{"compound": "orthorhombic Cr₃Ge", "space_group": "#65", "method": "PBE", "conventional cell volume [Å³]": 100.4, "number of formula units Z": 2, "volume per atom [Å³]": 12.55}
{"compound": "As3Se2", "space_group": "R-3m", "method": "optB86b-vdW", "cell volume V (hexagonal axes, 15 atoms) [Å³]": 319.2, "volume per atom [Å³]": 21.28}
{"compound": "crocoite (PbCrO₄)", "method": "r2SCAN", "cell volume V [Å³]": 352.6, "number of atoms in the cell": 24}
{"compound": "hexagonal Sc₃SnN₂", "space_group": "#194", "method": "r2SCAN+D3(BJ)", "cell volume (Z = 2) [Å³]": 177.3}
{"compound": "orthorhombic BeZnSeTe", "space_group": "#25", "method": "rMS-RPBEl", "cell volume (Z = 1) [Å³]": 92.24}
{"compound": "orthorhombic TaWN₂", "space_group": "#25", "method": "PET-MAD-S 1.6 (machine-learned potential)", "cell volume (Z = 1) [Å³]": 41.74}
{"compound": "Li2Mn2Si4O11", "space_group": "P-1", "method": "r2SCAN+U", "unit cell volume (38 atoms) [Å³]": 432.4}
{"compound": "orthorhombic ScAm₂NbO₇", "space_group": "#74", "method": "r2SCAN", "unit-cell volume (44 atoms) [Å³]": 580.8}
{"compound": "Mg2GeSe4", "space_group": "Pnma", "method": "r2SCAN0", "volume of the unit cell (28 atoms) [Å³]": 663.9}
{"compound": "tetragonal Mn₂Ir₄Al₃", "space_group": "#139", "method": "r2SCAN", "volume of the unit cell (Z = 2) [Å³]": 245.3}
{"compound": "TiW2Mn", "space_group": "F-43m", "method": "r2SCAN", "cell volume (16 atoms) [Å³]": 232.0}
{"compound": "Sr5Si3", "space_group": "I4/mcm", "method": "r2SCAN", "conventional cell volume [Å³]": 1034, "number of formula units Z": 4}
{"compound": "cubic TaO₂", "space_group": "#225", "method": "SevenNet-0 (machine-learned potential)", "unit cell volume (Z = 4) [Å³]": 126.3, "volume per atom [Å³]": 10.52}
{"compound": "AuO", "space_group": "P42/mmc", "method": "BEEF-vdW", "unit cell volume [Å³]": 63.91, "number of formula units Z": 2}
{"compound": "thenardite-type Cd₂SiO₄", "method": "BLYP", "cell volume V (56 atoms) [Å³]": 756.0}
{"compound": "monoclinic SnMoS₄", "space_group": "#8", "method": "optPBE-vdW", "conventional cell volume (Z = 2) [Å³]": 259.7}
{"compound": "orthorhombic W₂AgRh", "space_group": "#25", "method": "r2SCAN", "unit-cell volume [Å³]": 61.23, "number of formula units Z": 1}
{"compound": "cubic Ru₂FeSi", "space_group": "#225", "method": "PBE", "unit cell volume (16 atoms) [Å³]": 205.8}
{"compound": "rhombohedral Hf₃O", "space_group": "#167", "method": "PBE", "cell volume V (hexagonal axes, 24 atoms) [Å³]": 414.6}
{"compound": "rhombohedral CdBeSSe", "space_group": "#160", "method": "PET-OMat-S (machine-learned potential)", "unit-cell volume (hexagonal axes, 12 atoms) [Å³]": 258.1}
{"compound": "cubic MnFe₃Co₄", "space_group": "#229", "method": "r2SCAN", "volume of the unit cell (16 atoms) [Å³]": 184.0, "volume per atom [Å³]": 11.50}
{"compound": "rhombohedral Sr₂In₃GaO₈", "space_group": "#166", "method": "HSE06", "unit cell volume (hexagonal axes) [Å³]": 604.0, "number of formula units Z": 3}
{"compound": "tetragonal Ti₂CdSi", "space_group": "#139", "method": "PBEsol", "unit-cell volume [Å³]": 508.6, "number of atoms in the cell": 32, "volume per atom [Å³]": 15.89}
{"compound": "orthorhombic WB₂", "space_group": "#59", "method": "BEEF-vdW", "cell volume V (6 atoms) [Å³]": 57.71}